Simulation summary

1. CuPt<sub>2</sub>Fe<sub>2</sub> (space group C2/m): r²SCAN N(E<sub>F</sub>) with SOC 0.49 per eV per atom, binding energy per atom relative to free atoms (SOC included) 4.89 eV per atom
2. Pt<sub>4</sub>Pd<sub>8</sub>Y (space group I4/mmm): r²SCAN N(E<sub>F</sub>) with SOC 1.02 per eV per atom
3. CsHgS<sub>2</sub>O<sub>8</sub> (space group P-3): r²SCAN N(E<sub>F</sub>) with SOC 0.41 per eV per atom
4. Sn<sub>2</sub>Cu<sub>6</sub>Ca (space group P4/mmm): r²SCAN N(E<sub>F</sub>) with SOC 0.33 per eV per atom